DFT results

CdSHI (space group Pmn2<sub>1</sub>, no. 31) / r2SCAN+rVV10 / magnitude of the I quadrupole coupling constant 374 MHz / highest nuclear quadrupole resonance frequency of iodine 102 MHz
TaSrKS<sub>4</sub> (space group P2<sub>1</sub>/m, no. 11) / r2SCAN+rVV10 / magnitude of the Sr quadrupole coupling constant 29.3 MHz / highest nuclear quadrupole resonance frequency of strontium 4.75 MHz / zz component of the Ta electric-field-gradient tensor in its principal axis system -10.7 ×10²¹ V/m² / Ta quadrupolar asymmetry parameter η<sub>Q</sub> 0.63 / magnitude of the Ta quadrupole coupling constant 822 MHz / highest nuclear quadrupole resonance frequency of tantalum 169 MHz
BaPd3In2 (space group P6/mmm) / r2SCAN meta-GGA / magnitude of the Pd quadrupole coupling constant 86.3 MHz / highest nuclear quadrupole resonance frequency of palladium 23.5 MHz / zz component of the In electric-field-gradient tensor in its principal axis system -12.2 ×10²¹ V/m² / In quadrupolar asymmetry parameter η<sub>Q</sub> 0.00 / magnitude of the In quadrupole coupling constant 229 MHz / highest nuclear quadrupole resonance frequency of indium 38.1 MHz
SrSb<sub>2</sub>S<sub>4</sub> (space group Cmcm, no. 63) / r2SCAN+rVV10 / magnitude of the Sb quadrupole coupling constant 54.8 MHz / highest nuclear quadrupole resonance frequency of antimony 16.3 MHz